First-principles data

Crystal & Space group & Case & Method & Shortest Al–Al distance [Å] \\
\hline
triclinic Al1 Ge8 Sn5 Te14 & P1, no. 1 & close pair & PBEsol & 4.222 \\